At the HSE12 level, MgIn2ZrN4 in I-42m, #121 shows an electron effective mass of 0.34 m0. According to rSCAN, BaSnTe2 in R-3m has an electron effective mass of 0.23 m0. According to r2SCAN, Mg2MnNpO8 in Cmmm, #65 has an electron effective mass of 4.50 m0. According to r²SCAN+U, Ba3Fe2TiO8 in Ama2 has an electron effective mass of 1.70 m0. According to mBEEF, NaCaBi in F-43m has an electron effective mass of 0.14 m0. According to r2SCAN, monoclinic CsHSO4 has an electron effective mass of 0.51 m0. According to PBEsol, Pb5SnTe6 in C2/m, #12 (remark: doubtful) has an electron effective mass of 0.11 m0. At the r²SCAN+rVV10 level, C2H2O4Pb in P212121, #19 shows an electron effective mass of 7.70 m0. According to r²SCAN+U, Bi25FeO39 in R3, #146 has an electron effective mass of 0.90 m0. According to r2SCAN, Fr2TlInI6 in Fm-3m, #225 has an electron effective mass of 0.26 m0. At the r2SCAN level, LaPa3N6 in P21/m shows an electron effective mass of 1.20 m0. At the r2SCAN level, Al2O3 in C2/c, #15 shows an electron effective mass of 0.41 m0. At the r2SCAN level, Pb5Ga3F19 in I4cm, #108 shows an electron effective mass of 1.40 m0. At the r2SCAN level, Ba2In2O5 in Pmm2, #25 shows an electron effective mass of 0.26 m0. At the revTPSS level, K4Cu2AsSb in Amm2 (-2% uniaxial strain along [100]) shows an electron effective mass of 0.38 m0. According to r2SCAN, NH4Ho(SO4)2·H2O in P21/c, #14 has an electron effective mass of 0.55 m0.